Calculated properties

Q: What does HSE06 give for Sn substituting for V in VW2 in I4/mmm (1 in 9)?
A: The energy of substitution is 2.25 eV.

Task: estimate the r²SCAN with HSE06 band edges result for interstitial N in α-Al₂O₃ (remark: further charges may be stable).
Answer: zero-phonon energy for electron capture at a centre of charge 0 4.14 eV, Franck–Condon relaxation energy on electron trapping by the 0 charge state 1.85 eV, mean phonon energy Eph for capture of an electron by the 0 charge state 85 meV, lower bound on the HR factor for electron capture at charge 0 21.7, classical electron capture barrier ΔEb (initial charge 0) 0.71 eV and luminescence band maximum for radiative capture of an electron by the defect with charge 0 2.29 eV

Q: What does r2SCAN give for tetragonal BaCa₄Co₂N₄ in P4/ncc, No. 130 (at a temperature of 600 K)?
A: The single-grain lattice thermal conductivity κl (a axis, 100 nm grain) is 1.4 W/m-K, the b-axis lattice thermal conductivity of a single 100 nm grain is 1.4 W/m-K and the κL along c in a single 100 nm grain is 2.3 W/m-K.

Q: What does r²SCAN+U give for monoclinic NiO₆P₂ in C2/c, No. 15?
A: The electron effective mass at 8° from the normal to the bc plane is 47 m0.

Q: What does r²SCAN + SOC give for tetragonal FePt₂Rh₉ in P4/mmm, No. 123?
A: The mL(Pt) with spins along the c direction is 0.005 μ_B and the mL(Pt) with spins along the a direction is 0.006 μ_B.

Task: estimate the r²SCAN+rVV10 with HSE06 band edges result for S-site Cl in tetragonal NaRbS in P4/nmm, No. 129 (in the growth limit that most favours this defect) (remark: further charges may be stable).
Answer: defect formation energy at mid-gap -0.31 eV

Task: estimate the r2SCAN result for trigonal ordered Ba₁.₅Ca₀.₅PN₃ in P3̄m1, No. 164.
Answer: formation enthalpy -1.10 eV/atom

Q: What does HSE06 + SOC give for electrons in monoclinic BaO₃Se in P2₁/m, No. 11?
A: The Seebeck coefficient (1e+18 cm⁻³ doping, 900 K) is -750 μV K⁻¹, the Seebeck coefficient (1e+19 cm⁻³ doping, 900 K) is -552 μV K⁻¹, the Seebeck coefficient (1e+20 cm⁻³ doping, 900 K) is -356 μV K⁻¹ and the Seebeck coefficient (1e+21 cm⁻³ doping, 900 K) is -170 μV K⁻¹.